Calculated properties

We ran hybrid DFT (HSE06) on cobalt on the molybdenum site in monoclinic Y2Mo4O15 [P2_1/c, No. 14] (4e site (0.12, 0.1, 0.16)) and found that its (−2/−3) thermodynamic transition level above the valence band edge is 4.05 eV and its (−2/−3) thermodynamic transition level below the conduction band edge is 0.75 eV.